With PET-OMat-S (machine-learned potential), we obtain for BaPb (No. 63) a unit cell volume (Z = 4) of 344.0 Å³ and a volume per atom of 43.00 Å³.
With DFT-PBE, we obtain for GeSnTe₄ (No. 65) a unit cell volume of 409.2 Å³, a number of formula units Z of 2 and a volume per atom of 34.10 Å³.
Calculations on Fe₂Rh₃ (No. 139) with DFT-r2SCAN yield a unit cell volume (Z = 2) of 136.5 Å³.
Calculations on AuKSe (No. 63) with DFT-PBEsol yield a unit cell volume of 346.2 Å³ and a number of atoms in the cell of 12.
With DFT (LDA), we obtain for hafnium trisulfide (No. 11) a unit cell volume of 153.5 Å³, a number of formula units Z of 2 and a volume per atom of 19.19 Å³.
With LAK, we obtain for InAl3P3Sb (P3m1) a unit cell volume (8 atoms) of 196.1 Å³.
Calculations on NpPt (No. 63) with DFT (LDA) yield a unit cell volume (8 atoms) of 166.0 Å³.
Calculations on Ca₂N₂Ni (No. 12) with DFT-PBEsol yield a unit cell volume of 293.6 Å³ and a number of formula units Z of 4.
Calculations on Lu₃SSb₂ (No. 164) with MACE-MPA-0 (machine-learned potential) yield a unit cell volume of 150.9 Å³ and a number of atoms in the cell of 6.
With DFT-PBEsol, we obtain for ordered Ba₀.₅Sr₀.₅Bi₂O₆ (No. 12) a unit cell volume of 600.9 Å³ and a number of atoms in the cell of 36.
With DFT-r2SCAN, we obtain for O₁₅S₂Sb₆ (No. 37) a unit cell volume (Z = 4) of 1363 Å³ and a volume per atom of 14.81 Å³.
With DFT-HSE06, we obtain for sodium perchlorate (No. 88) a unit cell volume (24 atoms) of 319.9 Å³ and a volume per atom of 13.33 Å³.
With DFT-r2SCAN, we obtain for In₂N₄ScY (No. 111) a unit cell volume of 127.4 Å³, a number of formula units Z of 1 and a volume per atom of 15.93 Å³.
Calculations on AlCaIrTi (No. 216) with DFT (LDA) yield a unit cell volume of 255.4 Å³, a number of formula units Z of 4 and a volume per atom of 15.97 Å³.
Calculations on Fe₃Ni₃Pt (No. 107) with DFT-r2SCAN yield a unit cell volume (14 atoms) of 167.1 Å³ and a volume per atom of 11.94 Å³.
Calculations on PaAs2 (P4/nmm) with DFT-r2SCAN yield a unit cell volume (6 atoms) of 131.1 Å³ and a volume per atom of 21.85 Å³.
Calculations on BaCuGe₂Pt (No. 119) with DFT-PBEsol yield a unit cell volume of 206.2 Å³ and a number of formula units Z of 2.
With r²SCANh, we obtain for BaMg3SiN4 (Cm) a unit cell volume (Z = 2) of 234.4 Å³.
Calculations on zinc cyanamide (No. 194) with DFT-HSE06 yield a unit cell volume of 86.18 Å³ and a number of formula units Z of 2.
With DFT-r2SCAN, we obtain for GdH₂LiO (No. 62) a unit cell volume of 205.6 Å³, a number of formula units Z of 4 and a volume per atom of 10.28 Å³.
With DFT-r2SCAN, we obtain for Ba₄Cr₂K₂O₂₄Ru₄Sr₂TiZr (No. 12) a unit cell volume of 1002 Å³ and a number of formula units Z of 2.
Calculations on Ta4Pd (Fmmm) with DFT-r2SCAN yield a unit cell volume (Z = 4) of 347.7 Å³.
With DFT-PBEsol, we obtain for RbKO (F-43m) a unit cell volume of 279.0 Å³, a number of formula units Z of 4 and a volume per atom of 23.25 Å³.
Calculations on Si₆TaV₂ (No. 21) with DFT-PBEsol yield a unit cell volume of 236.4 Å³ and a number of atoms in the cell of 18.
Calculations on AlLa (No. 63) with rVV10 yield a unit cell volume (Z = 8) of 428.6 Å³.
With optB88-vdW, we obtain for Ru2CuAl3 (P3m1) a unit cell volume (6 atoms) of 87.02 Å³ and a volume per atom of 14.50 Å³.
With r²SCAN+D4, we obtain for SbSe (No. 166) a unit cell volume (hexagonal axes) of 649.9 Å³ and a number of atoms in the cell of 24.
With DFT-r2SCAN, we obtain for Ca₃Co₄LaN₄ (No. 111) a unit cell volume of 184.2 Å³ and a number of formula units Z of 1.
Calculations on Ag2CuSn (Pm) with MACE-MPA-0 (machine-learned potential) yield a unit cell volume (8 atoms) of 142.7 Å³.
Calculations on F₂STi (No. 123) with AM05 yield a unit cell volume (4 atoms) of 70.24 Å³.
With DFT-r2SCAN, we obtain for Au₃Pb₄Th₃ (No. 220) a unit cell volume of 1062 Å³ and a number of atoms in the cell of 40.
Calculations on BaSb2B2O7 (R32) with DFT-r2SCAN yield a unit cell volume (hexagonal axes) of 496.7 Å³ and a number of atoms in the cell of 36.